Calculated properties

Q: What does r²SCAN+rVV10 give for VOF3 (space group P21/c)?
A: The Cv(50 K) is 15.0 J/(mol K), the Cv(100 K) is 42.5 J/(mol K), the Cv(200 K) is 76.5 J/(mol K), the Cv(298 K) is 93.5 J/(mol K), the Cv(600 K) is 114.0 J/(mol K) and the Cv(1000 K) is 120.5 J/(mol K).

Q: What does r²SCAN give for C54 TiGe2 (space group Fddd)?
A: The Cv(50 K) is 15.9 J/(mol K), the Cv(100 K) is 43.2 J/(mol K), the Cv(200 K) is 63.9 J/(mol K), the Cv(298 K) is 69.6 J/(mol K), the Cv(600 K) is 73.5 J/(mol K) and the Cv(1000 K) is 74.4 J/(mol K).

Q: What does r²SCAN give for monoclinic Ag4CdGe2S7 (space group Cc)?
A: The Cv(50 K) is 129 J/(mol K), the Cv(100 K) is 211 J/(mol K), the Cv(200 K) is 294 J/(mol K), the Cv(298 K) is 321 J/(mol K), the Cv(600 K) is 342 J/(mol K) and the Cv(1000 K) is 346 J/(mol K).

Task: estimate the r²SCAN+rVV10 result for Cs2HgSe2 (space group Pbam).
Answer: Cv(50 K) 85.5 J/(mol K), Cv(100 K) 108.0 J/(mol K), Cv(200 K) 119.5 J/(mol K), Cv(298 K) 122.0 J/(mol K), Cv(600 K) 124.0 J/(mol K) and Cv(1000 K) 124.5 J/(mol K)

Task: estimate the r²SCAN result for 3R beta-CuSCN (space group R3m).
Answer: Cv(50 K) 22.0 J/(mol K), Cv(100 K) 44.4 J/(mol K), Cv(200 K) 67.2 J/(mol K), Cv(298 K) 77.2 J/(mol K), Cv(600 K) 88.4 J/(mol K) and Cv(1000 K) 93.6 J/(mol K)

Q: What does r²SCAN give for monoclinic Ca2TeO5 (space group C2/c)?
A: The Cv(50 K) is 18.4 J/(mol K), the Cv(100 K) is 60.8 J/(mol K), the Cv(200 K) is 121.6 J/(mol K), the Cv(298 K) is 152.0 J/(mol K), the Cv(600 K) is 184.8 J/(mol K) and the Cv(1000 K) is 193.6 J/(mol K).

Q: What does r²SCAN give for CdO (space group Fm-3m)?
A: The Cv(50 K) is 10.6 J/(mol K), the Cv(100 K) is 24.6 J/(mol K), the Cv(200 K) is 39.0 J/(mol K), the Cv(298 K) is 44.2 J/(mol K), the Cv(600 K) is 48.4 J/(mol K) and the Cv(1000 K) is 49.4 J/(mol K).
Experiment gives it a heat capacity of 43.4 J/(mol K) (rock-salt).

Task: estimate the r²SCAN result for monoclinic IrO(PO4) (space group C2/c).
Answer: Cv(50 K) 14.7 J/(mol K), Cv(100 K) 41.3 J/(mol K), Cv(200 K) 85.4 J/(mol K), Cv(298 K) 114.1 J/(mol K), Cv(600 K) 151.9 J/(mol K) and Cv(1000 K) 165.9 J/(mol K)

Q: What does r²SCAN+U+rVV10 give for orthorhombic MoN2F5 (space group Immm)?
A: The Cv(50 K) is 62.4 J/(mol K), the Cv(100 K) is 106.4 J/(mol K), the Cv(200 K) is 144.8 J/(mol K), the Cv(298 K) is 163.2 J/(mol K), the Cv(600 K) is 183.2 J/(mol K) and the Cv(1000 K) is 191.2 J/(mol K).

Q: What does r²SCAN give for Ti4P3 (space group I-43d)?
A: The Cv(50 K) is 18.2 J/(mol K), the Cv(100 K) is 70.7 J/(mol K), the Cv(200 K) is 130.9 J/(mol K), the Cv(298 K) is 152.6 J/(mol K), the Cv(600 K) is 168.7 J/(mol K) and the Cv(1000 K) is 172.2 J/(mol K).

Q: What does r²SCAN+rVV10 give for Ba4TeSeI2 (space group P2/m)?
A: The Cv(50 K) is 124.0 J/(mol K), the Cv(100 K) is 174.4 J/(mol K), the Cv(200 K) is 192.8 J/(mol K), the Cv(298 K) is 196.8 J/(mol K), the Cv(600 K) is 198.4 J/(mol K) and the Cv(1000 K) is 199.2 J/(mol K).

Q: What does r²SCAN+rVV10 give for CrSbSe3 (space group Pnma)?
A: The Cv(50 K) is 41.5 J/(mol K), the Cv(100 K) is 83.0 J/(mol K), the Cv(200 K) is 111.0 J/(mol K), the Cv(298 K) is 118.0 J/(mol K), the Cv(600 K) is 123.0 J/(mol K) and the Cv(1000 K) is 124.0 J/(mol K).

Task: estimate the r²SCAN result for trigonal GeSi3O8 (space group P3221).
Answer: Cv(50 K) 26 J/(mol K), Cv(100 K) 70 J/(mol K), Cv(200 K) 138 J/(mol K), Cv(298 K) 184 J/(mol K), Cv(600 K) 253 J/(mol K) and Cv(1000 K) 280 J/(mol K)

Q: What does r²SCAN give for spinel ZnGa2O4?
A: The Cv(50 K) is 13.3 J/(mol K), the Cv(100 K) is 46.2 J/(mol K), the Cv(200 K) is 101.5 J/(mol K), the Cv(298 K) is 131.6 J/(mol K), the Cv(600 K) is 161.7 J/(mol K) and the Cv(1000 K) is 169.4 J/(mol K).

Q: What does r²SCAN+rVV10 give for monoclinic AlSbSe4 (space group C2/m)?
A: The Cv(50 K) is 48.6 J/(mol K), the Cv(100 K) is 99.6 J/(mol K), the Cv(200 K) is 132.6 J/(mol K), the Cv(298 K) is 141.6 J/(mol K), the Cv(600 K) is 147.6 J/(mol K) and the Cv(1000 K) is 148.8 J/(mol K).

Q: What does r²SCAN+rVV10 give for hexagonal Cs6K3AlSb4 (space group P63/mmc)?
A: The Cv(50 K) is 234 J/(mol K), the Cv(100 K) is 304 J/(mol K), the Cv(200 K) is 335 J/(mol K), the Cv(298 K) is 343 J/(mol K), the Cv(600 K) is 347 J/(mol K) and the Cv(1000 K) is 349 J/(mol K).

Task: estimate the r²SCAN result for orthorhombic Li6Sr3Ta2O11 (space group Pmma).
Answer: Cv(50 K) 57 J/(mol K), Cv(100 K) 165 J/(mol K), Cv(200 K) 334 J/(mol K), Cv(298 K) 422 J/(mol K), Cv(600 K) 510 J/(mol K) and Cv(1000 K) 535 J/(mol K)

Q: What does r²SCAN give for trigonal NaLiSiF6 (space group P312)?
A: The Cv(50 K) is 27.0 J/(mol K), the Cv(100 K) is 69.3 J/(mol K), the Cv(200 K) is 134.1 J/(mol K), the Cv(298 K) is 170.1 J/(mol K), the Cv(600 K) is 207.0 J/(mol K) and the Cv(1000 K) is 217.8 J/(mol K).

Q: What does r²SCAN give for trigonal CaAl12Si4O27 (space group P-3)?
A: The Cv(50 K) is 26 J/(mol K), the Cv(100 K) is 141 J/(mol K), the Cv(200 K) is 458 J/(mol K), the Cv(298 K) is 682 J/(mol K), the Cv(600 K) is 955 J/(mol K) and the Cv(1000 K) is 1043 J/(mol K).

Task: estimate the r²SCAN+rVV10 result for monoclinic BiIn3S6 (space group P21/m).
Answer: Cv(50 K) 78 J/(mol K), Cv(100 K) 148 J/(mol K), Cv(200 K) 212 J/(mol K), Cv(298 K) 231 J/(mol K), Cv(600 K) 245 J/(mol K) and Cv(1000 K) 248 J/(mol K)

Task: estimate the r²SCAN result for C15 HfCr2.
Answer: Cv(50 K) 16.8 J/(mol K), Cv(100 K) 44.1 J/(mol K), Cv(200 K) 64.5 J/(mol K), Cv(298 K) 69.9 J/(mol K), Cv(600 K) 73.5 J/(mol K) and Cv(1000 K) 74.4 J/(mol K)

Task: estimate the r²SCAN+U result for rhombohedral Ni2GaSbO6 (space group R3).
Answer: Cv(50 K) 16 J/(mol K), Cv(100 K) 63 J/(mol K), Cv(200 K) 143 J/(mol K), Cv(298 K) 187 J/(mol K), Cv(600 K) 230 J/(mol K) and Cv(1000 K) 242 J/(mol K)

Task: estimate the r²SCAN result for β′-AgZn (space group Pm-3m).
Answer: Cv(50 K) 23.8 J/(mol K), Cv(100 K) 39.6 J/(mol K), Cv(200 K) 47.0 J/(mol K), Cv(298 K) 48.6 J/(mol K), Cv(600 K) 49.6 J/(mol K) and Cv(1000 K) 49.8 J/(mol K)

Task: estimate the r²SCAN+U result for trigonal MnPdTeO6 (space group P-31c).
Answer: Cv(50 K) 19.8 J/(mol K), Cv(100 K) 59.4 J/(mol K), Cv(200 K) 125.1 J/(mol K), Cv(298 K) 164.7 J/(mol K), Cv(600 K) 206.1 J/(mol K) and Cv(1000 K) 217.8 J/(mol K)

Task: estimate the r²SCAN result for rhombohedral NaSmS2 (space group R-3m).
Answer: Cv(50 K) 25.6 J/(mol K), Cv(100 K) 60.8 J/(mol K), Cv(200 K) 86.8 J/(mol K), Cv(298 K) 93.6 J/(mol K), Cv(600 K) 98.0 J/(mol K) and Cv(1000 K) 99.2 J/(mol K)

Q: What does r²SCAN give for Hg2OCl (space group C2/c)?
A: The Cv(50 K) is 43.2 J/(mol K), the Cv(100 K) is 66.0 J/(mol K), the Cv(200 K) is 84.4 J/(mol K), the Cv(298 K) is 91.2 J/(mol K), the Cv(600 K) is 97.2 J/(mol K) and the Cv(1000 K) is 98.8 J/(mol K).

Task: estimate the r²SCAN+U result for orthorhombic BiMn2O5 (space group Pbam).
Answer: Cv(50 K) 22.4 J/(mol K), Cv(100 K) 58.4 J/(mol K), Cv(200 K) 118.4 J/(mol K), Cv(298 K) 152.0 J/(mol K), Cv(600 K) 185.6 J/(mol K) and Cv(1000 K) 194.4 J/(mol K)

Task: estimate the r²SCAN result for monoclinic LiSrBO3 (space group P21/c).
Answer: Cv(50 K) 15.0 J/(mol K), Cv(100 K) 43.8 J/(mol K), Cv(200 K) 80.4 J/(mol K), Cv(298 K) 101.4 J/(mol K), Cv(600 K) 130.2 J/(mol K) and Cv(1000 K) 141.6 J/(mol K)

Q: What does r²SCAN+rVV10 give for rhombohedral TlTbTe2 (space group R-3m)?
A: The Cv(50 K) is 64.0 J/(mol K), the Cv(100 K) is 87.6 J/(mol K), the Cv(200 K) is 96.4 J/(mol K), the Cv(298 K) is 98.4 J/(mol K), the Cv(600 K) is 99.2 J/(mol K) and the Cv(1000 K) is 99.6 J/(mol K).

Task: estimate the r²SCAN result for CuMnHfSe4 (space group Imma).
Answer: Cv(50 K) 66.5 J/(mol K), Cv(100 K) 125.3 J/(mol K), Cv(200 K) 159.6 J/(mol K), Cv(298 K) 167.3 J/(mol K), Cv(600 K) 172.9 J/(mol K) and Cv(1000 K) 173.6 J/(mol K)

Task: estimate the r²SCAN+rVV10 result for Au2O(SeO3)2 (space group Pba2).
Answer: Cv(50 K) 48 J/(mol K), Cv(100 K) 98 J/(mol K), Cv(200 K) 165 J/(mol K), Cv(298 K) 206 J/(mol K), Cv(600 K) 252 J/(mol K) and Cv(1000 K) 265 J/(mol K)

Q: What does r²SCAN+rVV10 give for tetragonal Cu2MoS4 (space group P-42m)?
A: The Cv(50 K) is 39.9 J/(mol K), the Cv(100 K) is 86.1 J/(mol K), the Cv(200 K) is 135.1 J/(mol K), the Cv(298 K) is 154.0 J/(mol K), the Cv(600 K) is 168.7 J/(mol K) and the Cv(1000 K) is 172.2 J/(mol K).